formula, symmetry, theory, result
trigonal Cd₃HgSe₆Zn₂, P3m1, DFT (PBEsol), cell volume V (12 atoms) 314.9 Å³
Sc2Cl2IBr3, P1, DFT-LDA, conventional cell volume 228.8 Å³; number of formula units Z 1
hexagonal Au₃Cs₅Pt, P6₃/mmc, r2SCAN meta-GGA, conventional cell volume 707.9 Å³; number of formula units Z 2; volume per atom 39.33 Å³
orthorhombic As₄In₇N₂P, Imm2, GFN1-xTB (tight binding), volume of the conventional unit cell (28 atoms) 669.9 Å³
trigonal Al₂CdPd₉, P-3m1, DFT-LDA, cell volume V (12 atoms) 172.2 Å³
monoclinic Cd₄S₃Se, C2/m, PET-OMAD-S (machine-learned potential), cell volume V 326.0 Å³; number of formula units Z 2
Cd2Mg2S3Te, Pmmm, r2SCAN meta-GGA, volume of the unit cell (8 atoms) 170.5 Å³; volume per atom 21.31 Å³
hexagonal Rh, P6₃/mmc, r2SCAN meta-GGA, cell volume V (4 atoms) 54.94 Å³
monoclinic La₂O₅Sb, P2₁/c, r2SCAN+rVV10, conventional cell volume 980.5 Å³; number of atoms in the cell 64; volume per atom 15.32 Å³
rhombohedral CaMgOS, R3m, DFT (PBE), "volume of the conventional unit cell (hexagonal axes, 12 atoms) 194.1 Å³"
orthorhombic CaCl₅Cs₂Na, Cmc2₁, r2SCAN+rVV10, cell volume V 1131 Å³; number of atoms in the cell 36; volume per atom 31.43 Å³
cubic CeRu₄Sb₁₂, Im-3, revPBE+D3, unit cell volume 780.0 Å³; number of formula units Z 2
tetragonal C₂CuK, P4/mmm, SevenNet-l3i5 (machine-learned potential), unit cell volume 91.11 Å³; number of formula units Z 1
orthorhombic Br₃CoLi, Ama2, r2SCAN+U+rVV10, unit cell volume 550.8 Å³; number of atoms in the cell 20
orthorhombic AgHf₂LiSc₂Se₈, Imm2, HSE06 hybrid DFT, unit cell volume (28 atoms) 691.6 Å³
triclinic ordered Hf₀.₅Ti₀.₅O₂, P-1, r2SCAN meta-GGA, unit cell volume 130.2 Å³; number of atoms in the cell 12